* (201̄)-oriented As1 S2 Sb2 surface (C2/m), terminated by Sb over SbAsS: r²SCAN+rVV10 tensile surface stress averaged over directions 0.0 N/m
* In1 Ir1 Pt1 Sc1 (I4̄m2): DFT (r2SCAN) elastic constant (C11) 256 GPa, elastic constant (C12) 128 GPa, elastic constant (C13) 142 GPa, elastic constant (C33) 268 GPa, elastic constant (C44) 96.7 GPa, elastic constant (C66) 115 GPa